Computed values

* NdOsSi3 (I4mm): DFT (r2SCAN) square root of the c-axis mean-square displacement (MSD) of Nd at 298 K 0.074 Å, square root of the mean-square displacement (MSD) of Nd along an axis normal to c at 298 K 0.073 Å, square root of the c-axis mean-square displacement (MSD) of Os at 298 K 0.058 Å, square root of the mean-square displacement (MSD) of Os along an axis normal to c at 298 K 0.059 Å, square root of the c-axis mean-square displacement (MSD) of Si at 298 K 0.074 Å, square root of the mean-square displacement (MSD) of Si along an axis normal to c at 298 K 0.095 Å
* Mg2InSbN4 (Pmn21): DFT (r2SCAN) rms vibrational amplitude of Sb in the a direction at 298 K 0.059 Å, rms displacement of Sb along the b axis at 298 K 0.061 Å, square root of the c-axis mean-square displacement (MSD) of Sb at 298 K 0.062 Å, rms vibrational amplitude of N in the a direction at 298 K 0.073 Å, rms displacement of N along the b axis at 298 K 0.073 Å, square root of the c-axis mean-square displacement (MSD) of N at 298 K 0.075 Å
* BaUO2(PO4)F (P21/c): DFT (r2SCAN) rms vibrational amplitude of Ba in the a direction at 298 K 0.131 Å, rms displacement of Ba along the b axis at 298 K 0.108 Å, square root of the c-axis mean-square displacement (MSD) of Ba at 298 K 0.112 Å, rms vibrational amplitude of U in the a direction at 298 K 0.069 Å, rms displacement of U along the b axis at 298 K 0.073 Å, square root of the c-axis mean-square displacement (MSD) of U at 298 K 0.091 Å
* LiBaSb (P63/mmc): r2SCAN+rVV10 square root of the c-axis mean-square displacement (MSD) of Li at 298 K 0.193 Å, square root of the mean-square displacement (MSD) of Li along an axis normal to c at 298 K 0.126 Å, square root of the c-axis mean-square displacement (MSD) of Ba at 298 K 0.108 Å, square root of the mean-square displacement (MSD) of Ba along an axis normal to c at 298 K 0.114 Å, square root of the c-axis mean-square displacement (MSD) of Sb at 298 K 0.124 Å, square root of the mean-square displacement (MSD) of Sb along an axis normal to c at 298 K 0.094 Å
* Ca4CoO6 (R-3c): r2SCAN+U square root of the c-axis mean-square displacement (MSD) of Ca at 298 K 0.074 Å, square root of the mean-square displacement (MSD) of Ca along an axis normal to c at 298 K 0.077 Å, square root of the c-axis mean-square displacement (MSD) of Co at 298 K 0.053 Å, square root of the mean-square displacement (MSD) of Co along an axis normal to c at 298 K 0.057 Å, square root of the c-axis mean-square displacement (MSD) of O at 298 K 0.075 Å, square root of the mean-square displacement (MSD) of O along an axis normal to c at 298 K 0.081 Å
* Li3Sc3ZrSe8 (R-3m): DFT (r2SCAN) square root of the c-axis mean-square displacement (MSD) of Se at 298 K 0.097 Å, square root of the mean-square displacement (MSD) of Se along an axis normal to c at 298 K 0.091 Å
* BaSr2RhO5 (Immm): DFT (r2SCAN) rms vibrational amplitude of Ba in the a direction at 298 K 0.102 Å, rms displacement of Ba along the b axis at 298 K 0.090 Å, square root of the c-axis mean-square displacement (MSD) of Ba at 298 K 0.086 Å, rms vibrational amplitude of Sr in the a direction at 298 K 0.075 Å, rms displacement of Sr along the b axis at 298 K 0.073 Å, square root of the c-axis mean-square displacement (MSD) of Sr at 298 K 0.067 Å
* Zr2FePtSb2 (I-42d): DFT (r2SCAN) square root of the c-axis mean-square displacement (MSD) of Sb at 298 K 0.064 Å, square root of the mean-square displacement (MSD) of Sb along an axis normal to c at 298 K 0.064 Å
* SrZnCr2O8 (R-3): DFT (r2SCAN) square root of the c-axis mean-square displacement (MSD) of Sr at 298 K 0.141 Å, square root of the mean-square displacement (MSD) of Sr along an axis normal to c at 298 K 0.123 Å, square root of the c-axis mean-square displacement (MSD) of Zn at 298 K 0.107 Å, square root of the mean-square displacement (MSD) of Zn along an axis normal to c at 298 K 0.093 Å, square root of the c-axis mean-square displacement (MSD) of Cr at 298 K 0.087 Å, square root of the mean-square displacement (MSD) of Cr along an axis normal to c at 298 K 0.082 Å
* FePt2O6 (P-31m): DFT (r2SCAN) square root of the c-axis mean-square displacement (MSD) of Fe at 298 K 0.076 Å, square root of the mean-square displacement (MSD) of Fe along an axis normal to c at 298 K 0.074 Å, square root of the c-axis mean-square displacement (MSD) of Pt at 298 K 0.057 Å, square root of the mean-square displacement (MSD) of Pt along an axis normal to c at 298 K 0.050 Å, square root of the c-axis mean-square displacement (MSD) of O at 298 K 0.076 Å, square root of the mean-square displacement (MSD) of O along an axis normal to c at 298 K 0.072 Å
* CaZnAsF (P4/nmm): DFT (r2SCAN) square root of the c-axis mean-square displacement (MSD) of F at 298 K 0.104 Å, square root of the mean-square displacement (MSD) of F along an axis normal to c at 298 K 0.099 Å
* aluminum tantalate (P21/c): DFT (r2SCAN) rms vibrational amplitude of O in the a direction at 298 K 0.067 Å, rms displacement of O along the b axis at 298 K 0.070 Å, square root of the c-axis mean-square displacement (MSD) of O at 298 K 0.069 Å
* zinc arsenate (P21/c): DFT (r2SCAN) rms vibrational amplitude of O in the a direction at 298 K 0.094 Å, rms displacement of O along the b axis at 298 K 0.099 Å, square root of the c-axis mean-square displacement (MSD) of O at 298 K 0.117 Å
* SrMgGe (Pnma): DFT (r2SCAN) rms vibrational amplitude of Sr in the a direction at 298 K 0.099 Å, rms displacement of Sr along the b axis at 298 K 0.101 Å, square root of the c-axis mean-square displacement (MSD) of Sr at 298 K 0.103 Å, rms vibrational amplitude of Mg in the a direction at 298 K 0.107 Å, rms displacement of Mg along the b axis at 298 K 0.099 Å, square root of the c-axis mean-square displacement (MSD) of Mg at 298 K 0.110 Å
* Cs2AuH5 (I4mm): DFT (r2SCAN) square root of the c-axis mean-square displacement (MSD) of Cs at 298 K 0.188 Å, square root of the mean-square displacement (MSD) of Cs along an axis normal to c at 298 K 0.188 Å, square root of the c-axis mean-square displacement (MSD) of Au at 298 K 0.164 Å, square root of the mean-square displacement (MSD) of Au along an axis normal to c at 298 K 0.169 Å, square root of the c-axis mean-square displacement (MSD) of H at 298 K 0.247 Å, square root of the mean-square displacement (MSD) of H along an axis normal to c at 298 K 0.229 Å
* MnScGaS4 (Pnma): DFT (r2SCAN) rms vibrational amplitude of Mn in the a direction at 298 K 0.128 Å, rms displacement of Mn along the b axis at 298 K 0.110 Å, square root of the c-axis mean-square displacement (MSD) of Mn at 298 K 0.112 Å, rms vibrational amplitude of Sc in the a direction at 298 K 0.090 Å, rms displacement of Sc along the b axis at 298 K 0.094 Å, square root of the c-axis mean-square displacement (MSD) of Sc at 298 K 0.092 Å
* r-BN (R3m): r2SCAN+rVV10 square root of the c-axis mean-square displacement (MSD) of B at 298 K 0.116 Å, square root of the mean-square displacement (MSD) of B along an axis normal to c at 298 K 0.051 Å, square root of the c-axis mean-square displacement (MSD) of N at 298 K 0.127 Å, square root of the mean-square displacement (MSD) of N along an axis normal to c at 298 K 0.049 Å
* BaAgSeF (P4/nmm): DFT (r2SCAN) square root of the c-axis mean-square displacement (MSD) of Ag at 298 K 0.142 Å, square root of the mean-square displacement (MSD) of Ag along an axis normal to c at 298 K 0.158 Å, square root of the c-axis mean-square displacement (MSD) of Ba at 298 K 0.108 Å, square root of the mean-square displacement (MSD) of Ba along an axis normal to c at 298 K 0.095 Å, square root of the c-axis mean-square displacement (MSD) of Se at 298 K 0.117 Å, square root of the mean-square displacement (MSD) of Se along an axis normal to c at 298 K 0.104 Å
* CaBe2As2 (P-3m1): DFT (r2SCAN) square root of the c-axis mean-square displacement (MSD) of Ca at 298 K 0.089 Å, square root of the mean-square displacement (MSD) of Ca along an axis normal to c at 298 K 0.085 Å, square root of the c-axis mean-square displacement (MSD) of Be at 298 K 0.098 Å, square root of the mean-square displacement (MSD) of Be along an axis normal to c at 298 K 0.097 Å, square root of the c-axis mean-square displacement (MSD) of As at 298 K 0.076 Å, square root of the mean-square displacement (MSD) of As along an axis normal to c at 298 K 0.075 Å
* Sr3CaMn2O5S2 (I-4m2): DFT (r2SCAN) square root of the c-axis mean-square displacement (MSD) of Sr at 298 K 0.092 Å, square root of the mean-square displacement (MSD) of Sr along an axis normal to c at 298 K 0.081 Å, square root of the c-axis mean-square displacement (MSD) of Ca at 298 K 0.085 Å, square root of the mean-square displacement (MSD) of Ca along an axis normal to c at 298 K 0.118 Å, square root of the c-axis mean-square displacement (MSD) of Mn at 298 K 0.067 Å, square root of the mean-square displacement (MSD) of Mn along an axis normal to c at 298 K 0.060 Å
* chromium pentafluoride (Pbcm): r2SCAN+U+rVV10 rms vibrational amplitude of Cr in the a direction at 298 K 0.140 Å, rms displacement of Cr along the b axis at 298 K 0.126 Å, square root of the c-axis mean-square displacement (MSD) of Cr at 298 K 0.117 Å, rms vibrational amplitude of F in the a direction at 298 K 0.178 Å, rms displacement of F along the b axis at 298 K 0.173 Å, square root of the c-axis mean-square displacement (MSD) of F at 298 K 0.152 Å
* SrAuF4 (I4/mcm): DFT (r2SCAN) square root of the c-axis mean-square displacement (MSD) of Sr at 298 K 0.099 Å, square root of the mean-square displacement (MSD) of Sr along an axis normal to c at 298 K 0.093 Å, square root of the c-axis mean-square displacement (MSD) of Au at 298 K 0.084 Å, square root of the mean-square displacement (MSD) of Au along an axis normal to c at 298 K 0.097 Å, square root of the c-axis mean-square displacement (MSD) of F at 298 K 0.126 Å, square root of the mean-square displacement (MSD) of F along an axis normal to c at 298 K 0.124 Å
* rubidium difluoroiodate (Pca21): DFT (r2SCAN) rms vibrational amplitude of Rb in the a direction at 298 K 0.165 Å, rms displacement of Rb along the b axis at 298 K 0.166 Å, square root of the c-axis mean-square displacement (MSD) of Rb at 298 K 0.167 Å, rms vibrational amplitude of I in the a direction at 298 K 0.129 Å, rms displacement of I along the b axis at 298 K 0.139 Å, square root of the c-axis mean-square displacement (MSD) of I at 298 K 0.141 Å
* Ag3PSe4 (Pmn21): DFT (r2SCAN) rms vibrational amplitude of Se in the a direction at 298 K 0.152 Å, rms displacement of Se along the b axis at 298 K 0.141 Å, square root of the c-axis mean-square displacement (MSD) of Se at 298 K 0.146 Å